DFT results

Co₃CrSe₄ [P4̄3m] / r²SCAN / absolute value of eQV_zz/h at the chromium nucleus: 5.89 MHz / highest-frequency Cr NQR line: 2.96 MHz / electric field gradient V_zz at Se: 6.27 ×10²¹ V/m² / EFG asymmetry parameter η at the Se site: 0.23
La₁₂Ni₆Te [Im3̄] / r²SCAN / absolute value of eQV_zz/h at the nickel nucleus: 28.6 MHz / highest-frequency Ni NQR line: 14.8 MHz / electric field gradient V_zz at Te: 0.00 ×10²¹ V/m²
Ba₂GdInS₅ [Cmc2₁] / r2SCAN+rVV10 / absolute value of eQV_zz/h at the indium nucleus: 217 MHz / highest-frequency In NQR line: 34.3 MHz
Ag₂AlCuO₄ [P2/m] / r2SCAN+U / absolute value of eQV_zz/h at the aluminum nucleus: 3.73 MHz / highest-frequency Al NQR line: 1.11 MHz
HfMnO₆Sr₂ [P4/mmm] / r2SCAN+U / absolute value of eQV_zz/h at the manganese nucleus: 85.1 MHz / highest-frequency Mn NQR line: 25.5 MHz / electric field gradient V_zz at Hf: 33.7 ×10²¹ V/m² / EFG asymmetry parameter η at the Hf site: 0.00 / absolute value of eQV_zz/h at the hafnium nucleus: 2749 MHz / highest-frequency Hf NQR line: 589 MHz
Ir₂LaTaTi [I4̄m2] / r²SCAN / absolute value of eQV_zz/h at the titanium nucleus: 27.3 MHz / highest-frequency Ti NQR line: 5.84 MHz / electric field gradient V_zz at Ta: 20.3 ×10²¹ V/m² / EFG asymmetry parameter η at the Ta site: 0.00 / absolute value of eQV_zz/h at the tantalum nucleus: 1556 MHz / highest-frequency Ta NQR line: 334 MHz
As₂Pd₆Sr [P4/mmm] / r²SCAN / absolute value of eQV_zz/h at the arsenic nucleus: 99.6 MHz / highest-frequency As NQR line: 49.8 MHz
Cl₆RbSnTi [C2] / r2SCAN+U+rVV10 / absolute value of eQV_zz/h at the titanium nucleus: 37.2 MHz / highest-frequency Ti NQR line: 7.96 MHz / electric field gradient V_zz at Sn: -5.87 ×10²¹ V/m² / EFG asymmetry parameter η at the Sn site: 0.96
IrMgNi₂ [Cmmm] / r²SCAN / absolute value of eQV_zz/h at the nickel nucleus: 8.70 MHz / highest-frequency Ni NQR line: 4.35 MHz
VZn [Cmme] / r²SCAN / absolute value of eQV_zz/h at the zinc nucleus: 7.43 MHz / highest-frequency Zn NQR line: 2.08 MHz
In₂PdSr [Cmcm] / r²SCAN / absolute value of eQV_zz/h at the indium nucleus: 170 MHz / highest-frequency In NQR line: 28.1 MHz
MgCoP2O7 [P-1] / r2SCAN+U / absolute value of eQV_zz/h at the cobalt nucleus: 79.9 MHz / highest-frequency Co NQR line: 15.7 MHz
Bi₂Cu₂LaO₄Te₂ [I4/mmm] / r2SCAN+rVV10 / absolute value of eQV_zz/h at the bismuth nucleus: 219 MHz / highest-frequency Bi NQR line: 36.5 MHz / electric field gradient V_zz at Cu: 0.80 ×10²¹ V/m² / EFG asymmetry parameter η at the Cu site: 0.00 / absolute value of eQV_zz/h at the copper nucleus: 4.23 MHz / highest-frequency Cu NQR line: 2.12 MHz
F₆LiNaTc [P3̄1c] / r²SCAN / absolute value of eQV_zz/h at the lithium nucleus: 0.028 MHz / highest-frequency Li NQR line: 0.014 MHz / electric field gradient V_zz at Tc: 2.18 ×10²¹ V/m² / EFG asymmetry parameter η at the Tc site: 0.00 / absolute value of eQV_zz/h at the technetium nucleus: 6.81 MHz / highest-frequency Tc NQR line: 1.13 MHz
LaNbRu₂ [P4/mmm] / r²SCAN / absolute value of eQV_zz/h at the niobium nucleus: 10.8 MHz / highest-frequency Nb NQR line: 1.79 MHz / electric field gradient V_zz at Ru: 2.11 ×10²¹ V/m² / EFG asymmetry parameter η at the Ru site: 0.00 / absolute value of eQV_zz/h at the ruthenium nucleus: 23.5 MHz / highest-frequency Ru NQR line: 7.05 MHz
Hf₂RuV₂ [I4/mmm] / r²SCAN / absolute value of eQV_zz/h at the vanadium nucleus: 2.74 MHz / highest-frequency V NQR line: 0.574 MHz / electric field gradient V_zz at Ru: -2.43 ×10²¹ V/m² / EFG asymmetry parameter η at the Ru site: 0.31 / absolute value of eQV_zz/h at the ruthenium nucleus: 27.0 MHz / highest-frequency Ru NQR line: 7.95 MHz
C₁₃H₁₁CoNO₆ [P1̄] / r2SCAN+rVV10 / absolute value of eQV_zz/h at the cobalt nucleus: 88.8 MHz / highest-frequency Co NQR line: 18.9 MHz
CeKTe₃Zn [Cmcm] / r2SCAN+rVV10 / absolute value of eQV_zz/h at the zinc nucleus: 9.61 MHz / highest-frequency Zn NQR line: 2.79 MHz
CuRh₆Zn [C2/m] / r²SCAN / absolute value of eQV_zz/h at the zinc nucleus: 1.33 MHz / highest-frequency Zn NQR line: 0.393 MHz
CoO₆TiW [P3̄1c] / r2SCAN+U / absolute value of eQV_zz/h at the oxygen nucleus: 1.85 MHz / highest-frequency O NQR line: 0.521 MHz
O₆SrTeV [P3̄1c] / r²SCAN / absolute value of eQV_zz/h at the vanadium nucleus: 12.4 MHz / highest-frequency V NQR line: 2.65 MHz / electric field gradient V_zz at Te: 2.07 ×10²¹ V/m² / EFG asymmetry parameter η at the Te site: 0.50 / electric field gradient V_zz at O: 8.61 ×10²¹ V/m² / EFG asymmetry parameter η at the O site: 0.39
ZnSbBO5 [C2/c] / r²SCAN / absolute value of eQV_zz/h at the antimony nucleus: 76.1 MHz / highest-frequency Sb NQR line: 20.5 MHz / electric field gradient V_zz at B: 0.37 ×10²¹ V/m² / EFG asymmetry parameter η at the B site: 0.57 / absolute value of eQV_zz/h at the boron nucleus: 0.367 MHz / highest-frequency B NQR line: 0.193 MHz
BiCa₂InO₆ [P2₁/c] / r²SCAN / absolute value of eQV_zz/h at the bismuth nucleus: 52.4 MHz / highest-frequency Bi NQR line: 8.29 MHz / electric field gradient V_zz at In: 2.78 ×10²¹ V/m² / EFG asymmetry parameter η at the In site: 0.81 / absolute value of eQV_zz/h at the indium nucleus: 51.9 MHz / highest-frequency In NQR line: 8.18 MHz
CaNiZn [P6₃/mmc] / r²SCAN / absolute value of eQV_zz/h at the nickel nucleus: 4.59 MHz / highest-frequency Ni NQR line: 2.30 MHz / electric field gradient V_zz at Zn: 6.77 ×10²¹ V/m² / EFG asymmetry parameter η at the Zn site: 0.00 / absolute value of eQV_zz/h at the zinc nucleus: 20.0 MHz / highest-frequency Zn NQR line: 5.99 MHz